Simulation summary

TlNbOBr4 (C2); rev-vdW-DF2; volume of the unit cell: 384.6 Å³; number of formula units Z: 2
AlB2-type magnesium diboride; OFR2; volume of the unit cell (3 atoms): 28.59 Å³
indium(I) bromide (Cmcm, no. 63); HSE06+D3; volume of the unit cell (Z = 4): 245.3 Å³
InGa5NPSb4 (Pmm2, no. 25); PET-OMat-S (machine-learned potential); volume of the unit cell: 305.7 Å³; number of formula units Z: 1
IrNiSi2 (Pmc21, no. 26); DFT-r2SCAN; volume of the unit cell (Z = 2): 104.9 Å³; volume per atom: 13.11 Å³
Pd4GeSi (P-6); DFT-PBE; volume of the unit cell: 268.3 Å³; number of formula units Z: 3; volume per atom: 14.91 Å³
Hf4CoZn (P4/mmm, no. 123); GAM; volume of the unit cell (Z = 1): 113.7 Å³
Ag16In15AlSe16S16 (C2, no. 5); HSEsol; volume of the unit cell: 3229 Å³; number of formula units Z: 2; volume per atom: 25.23 Å³
InAlO2 (Pbca); DFT-r2SCAN; volume of the unit cell (64 atoms): 980.5 Å³; volume per atom: 15.32 Å³
ordered InP0.5As0.5 (Ima2, no. 46); optB88-vdW; volume of the unit cell (32 atoms): 905.9 Å³; volume per atom: 28.31 Å³
CuCdO2 (I41/amd, no. 141); DFT-r2SCAN; volume of the unit cell: 376.6 Å³; number of atoms in the cell: 32; volume per atom: 11.77 Å³
ordered MgSb1.5As0.5 (C2, no. 5); DFT-r2SCAN; volume of the unit cell: 351.9 Å³; number of atoms in the cell: 12
ordered In0.75Ga0.25Se (Pm, no. 6); rev-vdW-DF2; volume of the unit cell: 228.3 Å³; number of atoms in the cell: 8
NaAgAl2S4 (I-4, no. 82); DFT-r2SCAN; volume of the unit cell (16 atoms): 351.0 Å³; volume per atom: 21.94 Å³
CsCl-type silver chloride; DFT-PBEsol; volume of the unit cell: 36.47 Å³; number of formula units Z: 1; volume per atom: 18.23 Å³
monoclinic gallium oxide; SevenNet-0 (machine-learned potential); volume of the unit cell: 219.2 Å³; number of formula units Z: 4